{"formula": "RbMgCrF₆", "sg": "Imma", "xc": "r2SCAN+U", "volume of the unit cell (36 atoms) [Å³]": 531.7}
{"formula": "RhBi₂", "sg": "P2₁/c", "xc": "r2SCAN", "volume of the unit cell (Z = 4) [Å³]": 297.5}